GGA-PBEsol gives hcp zirconium a density of 6.740 g cm⁻³, a mean nearest-neighbour distance of 3.148 Å, a unit-cell edge length a of 3.188 Å, a unit-cell parameter c of 5.108 Å and an average distance from the Zr site to its 12 nearest neighbors of 3.168 Å. When it is measured, the density is 6.49 g/cm³ (343 K) and a = 3.23, c = 5.14 Å (α).

r2SCAN+U gives LaCrO3 (lanthanum chromite) (Pnma) a density of 6.73 g cm⁻³ and an energy relative to competing phases of -127 meV per atom. In experiments on it, the density is 6.74 g/cm³ (perovskite).

r2SCAN+rVV10 predicts that Cs2O2 (cesium peroxide) (Immm) has a density of 4.86 g cm⁻³, an energy relative to competing phases of -88 meV per atom and an E_coh of 3.04 eV/atom. In experiments on it, the density is 4.74 g/cm³ (powder, X-ray density).

r²SCAN gives Hf3Ni3Zn3H2 (P-62m) a density of 10.83 g cm⁻³, an E_coh of 4.26 eV/atom and a density of states at the Fermi level of 0.66 per eV per atom.

r²SCAN predicts that ilmenite sodium bismuthate has a density of 6.49 g cm⁻³, an energy relative to competing phases of -20 meV per atom and an E_coh of 3.65 eV/atom. When NaBiO3 (R-3) is measured, the density is 6.5 g/cm³ (given as relative density).

r2SCAN+rVV10 gives AsOBr (P21/m) a density of 4.36 g cm⁻³, an energy relative to competing phases of 82 meV per atom and an E_coh of 3.32 eV/atom.

GGA-PBE predicts that ReMn2 (Fd-3m) has a density of 13.70 g cm⁻³, an energy relative to competing phases of -58 meV per atom, an E_coh of 5.30 eV/atom and a density of states at the Fermi level of 0.77 per eV per atom.

r²SCAN predicts that Mg7Sn2Te3 (R3m) has a density of 3.62 g cm⁻³, an energy relative to competing phases of 47 meV per atom and an E_coh of 2.72 eV/atom.

r²SCAN gives K3Er2Sb3 (Cmcm) a density of 4.35 g cm⁻³ and an energy relative to competing phases of 110 meV per atom.

r2SCAN+rVV10 predicts that ordered Cd0.5Zn0.5Cl2 (P2/c) has a density of 3.89 g cm⁻³, an energy relative to competing phases of 17 meV per atom and an E_coh of 2.79 eV/atom.

r²SCAN predicts that MgIr2Al (P4/mmm) has a density of 12.91 g cm⁻³, an E_coh of 5.66 eV/atom and a density of states at the Fermi level of 0.23 per eV per atom.

r2SCAN+rVV10 gives PbBiTe (P3m1) a density of 9.12 g cm⁻³, an energy relative to competing phases of 321 meV per atom, an E_coh of 2.72 eV/atom and a density of states at the Fermi level of 0.64 per eV per atom.